Calculated properties

## NH₄AgWS₄ [I4̄, no. 82]
r²SCAN+rVV10 results
distance to the convex hull: 28 meV per atom
E_coh per atom: 3.89 eV atom⁻¹
D_calc: 3.98 g/cc
ΔH_f (incl. SOC): -0.431 eV atom⁻¹

## NaLiCu₂I₄ [I4̄2m, no. 121]
r²SCAN+rVV10 results
distance to the convex hull: 78 meV per atom
E_coh per atom: 2.83 eV atom⁻¹
D_calc: 4.40 g/cc
ΔH_f (incl. SOC): -0.713 eV atom⁻¹